Calculated properties

We ran a learned potential, harmonic, at constant volume, on a structure that the potential relaxed and DFT didn't on Ce4Ni15Al5 [Cmmm] and found that its harmonic heat capacity at 298 K by a learned potential is 554 J/(mol K).

When CaPtGe [Pnma] (element: Ge) is calculated with a learned potential, harmonic, at constant volume, on a structure that the potential relaxed and DFT didn't, the harmonic heat capacity at 298 K by a learned potential is 71.4 J/(mol K).

We ran a learned potential, harmonic, at constant volume, on a structure that the potential relaxed and DFT didn't on ZrIrSn [Pnma] (element: Sn) and found that its harmonic heat capacity at 298 K by a learned potential is 71.7 J/(mol K).

We ran PET-MAD, harmonic, at constant volume, on a structure that the potential relaxed and DFT didn't on NaCa4LaN2 [R-3m] and found that its harmonic heat capacity at 298 K by a learned potential is 184.0 J/(mol K).

When CsVWO6 [P1] is calculated with a learned potential, harmonic, at constant volume, on a structure that the potential relaxed and DFT didn't, the harmonic heat capacity at 298 K by a learned potential is 167.4 J/(mol K).

When Ga4SnTeSe3 [Pnma] is calculated with a learned potential, harmonic, at constant volume, on a structure that the potential relaxed and DFT didn't, the harmonic heat capacity at 298 K by a learned potential is 212.4 J/(mol K).

When RbNaB2F8 [R-3m] (element: Na) is calculated with a learned potential, harmonic, at constant volume, on a structure that the potential relaxed and DFT didn't, the harmonic heat capacity at 298 K by a learned potential is 214 J/(mol K).

When TiSnTe [P4/nmm] is calculated with a learned potential, harmonic, at constant volume, on a structure that the potential relaxed and DFT didn't, the harmonic heat capacity at 298 K by a learned potential is 71.4 J/(mol K).